Simulation summary

FeRu5 (Amm2)
functional: r²SCAN
plasma frequency ω_p: 4.24 eV
r.m.s. Fermi speed: 3.53 ×10⁵ m/s
λ × ρ_0: 11.1 ×10⁻¹⁶ Ω m²
minimum plasma frequency: 3.80 eV
largest principal plasma frequency: 4.90 eV
resistivity × MFP along the best axis: 8.57 ×10⁻¹⁶ Ω m²

Pd₂AuIn₂ (#127)
functional: r²SCAN
plasma frequency ω_p: 5.81 eV
r.m.s. Fermi speed: 8.32 ×10⁵ m/s
λ × ρ_0: 13.0 ×10⁻¹⁶ Ω m²
minimum plasma frequency: 5.67 eV
largest principal plasma frequency: 6.08 eV
resistivity × MFP along the best axis: 10.8 ×10⁻¹⁶ Ω m²

MgZr2Pt (P4mm)
functional: r²SCAN
plasma frequency ω_p: 4.29 eV
r.m.s. Fermi speed: 5.45 ×10⁵ m/s
λ × ρ_0: 15.2 ×10⁻¹⁶ Ω m²
minimum plasma frequency: 3.37 eV
largest principal plasma frequency: 4.69 eV
resistivity × MFP along the best axis: 12.8 ×10⁻¹⁶ Ω m²

FePt6Au (P4/mmm)
functional: r²SCAN
plasma frequency ω_p: 5.77 eV
r.m.s. Fermi speed: 4.97 ×10⁵ m/s
λ × ρ_0: 8.45 ×10⁻¹⁶ Ω m²
minimum plasma frequency: 5.35 eV
largest principal plasma frequency: 5.97 eV
resistivity × MFP along the best axis: 7.95 ×10⁻¹⁶ Ω m²

UPtSn (P-62m)
functional: r²SCAN
plasma frequency ω_p: 1.82 eV
r.m.s. Fermi speed: 2.41 ×10⁵ m/s
λ × ρ_0: 37.5 ×10⁻¹⁶ Ω m²
minimum plasma frequency: 1.77 eV
largest principal plasma frequency: 1.92 eV
resistivity × MFP along the best axis: 31.4 ×10⁻¹⁶ Ω m²

LuBe₁₃ (#226)
functional: r²SCAN
plasma frequency ω_p: 4.29 eV
r.m.s. Fermi speed: 6.14 ×10⁵ m/s
λ × ρ_0: 17.4 ×10⁻¹⁶ Ω m²

Mg₃Co₂P₂ (#63)
functional: r²SCAN
plasma frequency ω_p: 4.10 eV
r.m.s. Fermi speed: 5.56 ×10⁵ m/s
λ × ρ_0: 17.6 ×10⁻¹⁶ Ω m²
minimum plasma frequency: 1.87 eV
largest principal plasma frequency: 6.48 eV
resistivity × MFP along the best axis: 7.58 ×10⁻¹⁶ Ω m²

A15 Mo₃Pt (#223)
functional: r²SCAN
plasma frequency ω_p: 4.82 eV
r.m.s. Fermi speed: 3.80 ×10⁵ m/s
λ × ρ_0: 9.60 ×10⁻¹⁶ Ω m²